Calculated properties

We ran dielectric-dependent PBE0 on a-Ti0.7Sc0.3O1.13N0.48/GaN (remark: a learned potential made the glass) and found that its calculated insulator band gap is 3.315 eV.

When CsRbSe (No. 216) is calculated with DFT (r2SCAN), the formation enthalpy is -1.26 eV atom⁻¹.